First-principles data

Crystal	Space group	Case	Theory	Result	measured
CrRu2ZnGa	Pmmn, orthorhombic	SL with (m, n) = (2, 2)	PBEsol+DMFT	electronic specific heat coefficient C_el/T 21.335 mJ/(mol K²)	-
Cs2Po	Fm-3m, cubic	-	r2SCAN+rVV10	constant-volume heat capacity at 50 K 63.0 J/(mol K); constant-volume heat capacity at 100 K 71.7 J/(mol K); constant-volume heat capacity at 200 K 74.1 J/(mol K); constant-volume heat capacity at 298 K 74.4 J/(mol K); constant-volume heat capacity at 600 K 74.7 J/(mol K); constant-volume heat capacity at 1000 K 74.7 J/(mol K)	-
Li4Au2InAl	P-4m2	-	r²SCAN	energy above the ground-state hull 0.0 meV atom⁻¹; atomization energy per atom 2.92 eV atom⁻¹; electronic density of states at the Fermi level N(E_F) 0.29 per eV per atom; band value of the electronic specific heat coefficient 5.52 mJ/(mol K²); density 7.38 g cm⁻³; spin-orbit-corrected formation energy per atom -0.542 eV atom⁻¹	-
RhGeO4	Cmmm, orthorhombic	-1% [010] uniaxial strain	PBEsol+DMFT	electronic specific heat coefficient C_el/T 13.962 mJ/(mol K²)	-
Zr6RhBi	Pm-3, cubic	-	r²SCAN	energy above the ground-state hull 102 meV atom⁻¹; atomization energy per atom 5.54 eV atom⁻¹; electronic density of states at the Fermi level N(E_F) 1.09 per eV per atom; band value of the electronic specific heat coefficient 20.64 mJ/(mol K²); density 8.32 g cm⁻³; spin-orbit-corrected formation energy per atom -0.288 eV atom⁻¹	-
Sr3Cu2Si2	C2/m, monoclinic	-	r²SCAN	energy above the ground-state hull 105 meV atom⁻¹; atomization energy per atom 3.50 eV atom⁻¹; electronic density of states at the Fermi level N(E_F) 0.54 per eV per atom; band value of the electronic specific heat coefficient 8.82 mJ/(mol K²); density 4.12 g cm⁻³	-
magnesium aluminum oxide (MgAl2O4)	Cmcm, orthorhombic	-	r²SCAN	constant-volume heat capacity at 50 K 4.2 J/(mol K); constant-volume heat capacity at 100 K 25.2 J/(mol K); constant-volume heat capacity at 200 K 80.5 J/(mol K); constant-volume heat capacity at 298 K 116.9 J/(mol K); constant-volume heat capacity at 600 K 156.1 J/(mol K); constant-volume heat capacity at 1000 K 167.3 J/(mol K)	MgAl2O4 (spinel, Fd-3m): heat capacity 113 J/(mol K)
Co3CuInBi	P3m1, trigonal	-	PBEsol+DMFT	electronic specific heat coefficient C_el/T 34.362 mJ/(mol K²)	-